{"compound": "Ca2MnBr6 (calcium manganese bromide)", "space_group": "C2/m", "method": "r2SCAN+U+rVV10", "net magnetic moment [μB/atom]": 0.00}
{"compound": "Sr-Rh-Cu compound Sr2RhCu3", "space_group": "Fmmm", "method": "r²SCAN", "states at the Fermi level per eV per atom of its element (Sr 4d)": 0.29, "states at the Fermi level per eV per atom of its element (Rh 4d)": 0.74, "states at the Fermi level per eV per atom of its element (Cu 3d)": 0.13}
{"compound": "B2 NdHg(110)/cubic La2Hf2O7(110) junction", "method": "r2SCAN+rVV10", "remark": "this method failed a lab check: work of separation", "work of separation [J/m²]": 1.19}
{"compound": "Dy2O6S", "space_group": "C2/c", "system": "for T = 300 K", "method": "r²SCAN", "median speed (heat carriers along the best direction) [km/s]": 1.8, "median lifetime (heat carriers along the best direction) [ps]": 5.2}
{"compound": "BaO8P2Pd", "space_group": "C2/m", "system": "Pd-on-Ba antisite defect (PdBa), host decomposition products as atomic reservoirs", "method": "r2SCAN with HSE06 band edges", "remark": "further charges may be stable", "formation energy with Fermi level at valence band top (charge 0) [eV]": 1.82}
{"compound": "YFeSbO6", "space_group": "C2", "method": "r²SCAN", "net magnetic moment [μB/atom]": 0.00}
{"compound": "LaCo2Ga2B", "space_group": "P4/mmm", "method": "r²SCAN", "plasma frequency [eV]": 3.34, "rms Fermi velocity [×10⁵ m/s]": 4.09, "resistivity times mean free path [×10⁻¹⁶ Ω m²]": 19.8, "lowest plasma frequency [eV]": 2.57, "highest plasma frequency [eV]": 3.67, "resistivity times mean free path along best axis [×10⁻¹⁶ Ω m²]": 16.9}
{"compound": "AgC2FeO6", "space_group": "R-3", "method": "r2SCAN+U", "largest spin moment within a sphere [μB]": 4.03}
{"compound": "β-Ga2O3", "space_group": "C2/m", "system": "C on O's site next to Ti on Ga's site", "method": "HSE06", "remark": "C_O–Ti_Ga(+6) has rearranged away from the named sites; C_O–Ti_Ga(+6) may not be converged; the host may rearrange around C_O–Ti_Ga(+6); C_O(+5) may not be converged", "binding energy (positive if they attract) (Fermi level at the host's own trapped hole's level) [eV]": -1.39}
{"compound": "NaBa2Cu3S5 (sodium barium copper sulfide)", "space_group": "C2/m", "method": "r2SCANh", "formation energy [eV/atom]": -1.25}
{"compound": "Gd2O4SiTe", "space_group": "Pbcm", "system": "for T = 600 K", "method": "r²SCAN", "cubic forces at classical thermal displacements percent of harmonic": 21, "four phonon percent of heat carrying phonons scattering": 15, "tunnelling percent of conductivity": 23}
{"compound": "Ba4Be4Ge19 (barium beryllium germanide)", "space_group": "I-43m", "method": "r²SCAN", "formation energy [eV/atom]": -0.28}
{"compound": "orthorhombic S2Si", "system": "uniaxial strain ∥ [001]: +2%, transverse dimensions constant", "method": "HSE06+D3", "calculated smallest direct gap [eV]": 4.526, "energy relative to the unstrained cell [meV/atom]": 4.163, "uniaxial stress, positive in tension [GPa]": 2.611}
{"compound": "Zr-Fe compound Zr3Fe", "space_group": "C2/m", "method": "r²SCAN", "bulk modulus [GPa]": 99}
{"compound": "RbGdW2O8 (rubidium gadolinium tungsten oxide)", "space_group": "C2/c", "method": "r²SCAN", "remark": "without LO-TO splitting", "highest zone-center phonon frequency [cm-1]": 939}
{"compound": "Co4NiPt", "space_group": "Pmmm", "method": "r²SCAN", "reflectance (450 nm) [%]": 62, "reflectance (550 nm) [%]": 65, "reflectance (633 nm) [%]": 66, "reflectance (650 nm) [%]": 67}
{"compound": "V-Fe-Pt compound VFePt", "space_group": "Cmcm", "method": "r²SCAN", "sizes of spin moments (with spin-orbit coupling, V) [μB]": 1.72, "sizes of spin moments (with spin-orbit coupling, Fe) [μB]": 2.97}
{"compound": "Ti-Al-Sn compound Ti8AlSn2", "space_group": "C2/m", "method": "r²SCAN", "states at the Fermi level per eV per atom of its element (Ti 3d)": 0.84, "states at the Fermi level per eV per atom of its element (Al 3p)": 0.13, "states at the Fermi level per eV per atom of its element (Sn 5s)": 0.019, "states at the Fermi level per eV per atom of its element (Sn 5p)": 0.15}
{"compound": "AlO3Y perovskite", "method": "r2SCAN0", "net magnetic moment [μB/atom]": 0.00}
{"compound": "Cr", "space_group": "Im-3m", "system": "dilute Ca solute", "method": "r²SCAN", "remark": "it replaces Cr", "heat of solution from its element [eV]": 3.43, "heat of solution at saturation [eV]": 3.43, "change of volume [Å³ per solute atom]": 22.6}
{"compound": "Nb3Hf2VGeSi2", "space_group": "Amm2", "method": "SevenNet-l3i5 (machine-learned potential)", "shear modulus (Hill average) [GPa]": 53.38, "Young's modulus (Hill average) [GPa]": 143.4, "highest zone-centre vibration of the computed cell [cm⁻¹]": 375.2, "energy of mixing from Nb3Hf3GeSi2 and Nb3V3GeSi2 in the P-62m structure [meV/atom]": -18.71, "Poisson's ratio (Hill average)": 0.343, "longitudinal speed of sound in a polycrystal [km/s]": 5.054}
{"compound": "YNiO3 (yttrium nickel oxide)", "space_group": "R-3c", "method": "r2SCAN+U", "electrons per atom (filled shells, Y 4d)": 1.1, "band centre from the Fermi level (filled shells, Y 4d) [eV]": -3.65, "electrons per atom (filled shells, Ni 3d)": 8.0, "band centre from the Fermi level (filled shells, Ni 3d) [eV]": -3.88, "electrons per atom (filled shells, O 2p)": 5.0, "band centre from the Fermi level (filled shells, O 2p) [eV]": -3.33}
{"compound": "Ag-Au-Sn compound Ag4Au3Sn2", "space_group": "C2/m", "method": "r²SCAN", "plasma frequency [eV]": 6.58, "rms Fermi velocity [×10⁵ m/s]": 10.0, "resistivity times mean free path [×10⁻¹⁶ Ω m²]": 12.0, "lowest plasma frequency [eV]": 5.85, "highest plasma frequency [eV]": 7.20, "resistivity times mean free path along best axis [×10⁻¹⁶ Ω m²]": 10.4}
{"compound": "Mg-Zr-Ag-In compound MgZrAgIn", "space_group": "Pmmm", "method": "r²SCAN", "colour CIELAB (L*)": 72, "colour CIELAB (a*)": 0.00, "colour CIELAB (b*)": 7, "colour CIELAB (C*)": 7}